DFT results

Q: What does r²SCAN give for RbKBaSrI6 in No. 146?
A: The hole mass (harmonic mean over directions) is 1.118 m_e, the highest zone-centre vibration of the computed cell is 116.9 cm⁻¹ and the energy of mixing from K2BaSrI6 and Rb2BaSrI6 in the R3 structure is 1.586 meV/atom.

Q: What does r²SCAN+rVV10 give for GeAs4STe6 in P-3m1?
A: The hole mass (harmonic mean over directions) is 0.226 m_e.

Q: What does GGA-PBEsol give for Pb4SSe2Te in C2/m (remark: doubtful)?
A: The hole mass (harmonic mean over directions) is 0.110 m_e.

Task: estimate the GGA-PBEsol result for CsRbO2 in No. 20.
Answer: hole mass (harmonic mean over directions) 4.189 m_e, shear modulus (Hill average) 9.24 GPa, Young's modulus (Hill average) 25.13 GPa, highest zone-centre vibration of the computed cell 836.2 cm⁻¹, energy of mixing from CsO and RbO in the Cmce structure 4.511 meV/atom and Poisson's ratio (Hill average) 0.359

Task: estimate the PBEsol+U result for Be2CdZnTe4 in P3m1.
Answer: hole mass (harmonic mean over directions) 0.329 m_e, shear modulus (Hill average) 24.38 GPa, Young's modulus (Hill average) 63.00 GPa, elastic constant C11 81.42 GPa and elastic constant C12 32.81 GPa

Q: What does GGA-PBEsol give for RbSnH in No. 40 (remark: doubtful)?
A: The hole mass (harmonic mean over directions) is 0.648 m_e.

Task: estimate the r²SCAN+D3(BJ) result for S in C2/c (+4.5% shear strain between [010] and [001]).
Answer: hole mass (harmonic mean over directions) 0.454 m_e, energy relative to the unstrained cell 1.845 meV/atom and shear stress 0.533 GPa

Task: estimate the r²SCAN result for BeCd4S5 in No. 82 ((001) plane strained biaxially by +0.75%).
Answer: hole mass (harmonic mean over directions) 0.504 m_e, energy relative to the unstrained cell 0.409 meV/atom and mean in-plane stress, positive in tension 0.477 GPa

Q: What does GGA-PBEsol give for HgMg4S5 in No. 82?
A: The hole mass (harmonic mean over directions) is 0.630 m_e and the median energy of the optical transitions is 6.232 eV.

Task: estimate the r²SCAN result for Mg2CdZnS4 in No. 156 ((0001) plane strained biaxially by +1.2%).
Answer: hole mass (harmonic mean over directions) 0.705 m_e, energy relative to the unstrained cell 2.127 meV/atom and mean in-plane stress, positive in tension 1.319 GPa

Q: What does r²SCAN give for Ag2SI4 in No. 87 (remark: doubtful)?
A: The hole mass (harmonic mean over directions) is 1.080 m_e.

Q: What does PBEsol+D3(BJ) give for RbMg4As3 in No. 123 (same cell size and shape as RbMg4Sb3)?
A: The hole mass (harmonic mean over directions) is 0.760 m_e.

Task: estimate the r²SCAN result for AlB4N5 in No. 160.
Answer: hole mass (harmonic mean over directions) 0.931 m_e

Q: What does r²SCAN give for Mo3S2Se4 in No. 8?
A: The hole mass (harmonic mean over directions) is 0.839 m_e.

Q: What does mTASK give for ZnSnBr6 in No. 148?
A: The hole mass (harmonic mean over directions) is 0.846 m_e.

Q: What does SCAN+rVV10 give for AgAlClBr3 in P1 (remark: doubtful)?
A: The hole mass (harmonic mean over directions) is 2.229 m_e.

Task: estimate the r²SCAN result for K5Br4I in No. 12 (same cell size and shape as Tl5Br4I) (remark: doubtful).
Answer: hole mass (harmonic mean over directions) 1.780 m_e

Q: What does r²SCAN+D4 give for KNaI2Cl4 in P-1 (remark: doubtful)?
A: The hole mass (harmonic mean over directions) is 1.952 m_e.

Task: estimate the GGA-PBEsol result for KGdS2 in No. 166.
Answer: hole mass (harmonic mean over directions) 0.489 m_e and largest spin moment on one atom 6.776 μB

Q: What does r²SCAN+SOC give for InAl4P5 in No. 160?
A: The hole mass (harmonic mean over directions) is 0.432 m_e.

Q: What does r²SCAN+D3(BJ) give for C6N6O3 in No. 4 (at p = 6 GPa) (remark: doubtful)?
A: The hole mass (harmonic mean over directions) is 2.925 m_e.

Task: estimate the GGA-PBEsol result for Li2Lu2Pd2PbSi in No. 160.
Answer: hole mass (harmonic mean over directions) 0.228 m_e, shear modulus (Hill average) 44.76 GPa, Young's modulus (Hill average) 116.3 GPa, elastic constant C11 171.0 GPa and elastic constant C12 68.27 GPa

Q: What does r²SCAN give for LaLiOSe in No. 129?
A: The hole mass (harmonic mean over directions) is 0.657 m_e.

Task: estimate the LDA result for Ag4Cl2IBr in No. 82.
Answer: hole mass (harmonic mean over directions) 0.549 m_e

Q: What does GGA-PBEsol give for Zn7Se4S2Te in No. 8?
A: The hole mass (harmonic mean over directions) is 0.312 m_e, the shear modulus (Hill average) is 29.53 GPa, the Young's modulus (Hill average) is 77.03 GPa, the highest zone-centre vibration of the computed cell is 320.4 cm⁻¹, the energy of mixing from Zn7Se6Te and Zn7S6Te in the Imm2 structure is 3.136 meV/atom and the Poisson's ratio (Hill average) is 0.304.

Q: What does PBEsol+D3(BJ) give for Pb2Zn3CdO6 in No. 5?
A: The hole mass (harmonic mean over directions) is 0.884 m_e.

Task: estimate the r²SCAN+D3(BJ) result for Cu4Sb4Se3STe4 in No. 6 (-3% equibiaxial strain in (001), other strain components zero).
Answer: hole mass (harmonic mean over directions) 0.439 m_e, energy relative to the unstrained cell 19.49 meV/atom and mean in-plane stress, positive in tension -4.313 GPa

Q: What does GGA-PBEsol give for Ca2CdSeO6 in No. 148 (remark: doubtful)?
A: The hole mass (harmonic mean over directions) is 2.485 m_e.

Task: estimate the r²SCAN+D3(BJ) result for C4H12CuN2O4 in P21/c (at 2 GPa) (remark: doubtful).
Answer: hole mass (harmonic mean over directions) 4.864 m_e

Q: What does GGA-PBEsol give for Li2SiSeO6 in No. 146?
A: The hole mass (harmonic mean over directions) is 2.974 m_e, the shear modulus (Hill average) is 54.95 GPa, the Young's modulus (Hill average) is 139.9 GPa, the elastic constant C11 is 336.7 GPa and the elastic constant C12 is 110.7 GPa.

Q: What does GGA-PBEsol give for AuIrSe2 in No. 166?
A: The hole mass (harmonic mean over directions) is 0.660 m_e.

Task: estimate the GGA-PBEsol result for GaAsO4 in No. 65.
Answer: hole mass (harmonic mean over directions) 1.303 m_e, shear modulus (Hill average) 112.1 GPa, Young's modulus (Hill average) 283.6 GPa, Poisson's ratio (Hill average) 0.265 and longitudinal speed of sound in a polycrystal 7.652 km/s